DFT results

r²SCAN+D3(BJ) run on Mo2S8TaW [No. 8] finished: cell volume (Z = 2) = 434.5 Å³, volume per atom = 18.11 Å³
r²SCAN run on Nb4Pt3Rh [No. 47] finished: volume of the conventional unit cell (Z = 1) = 128.1 Å³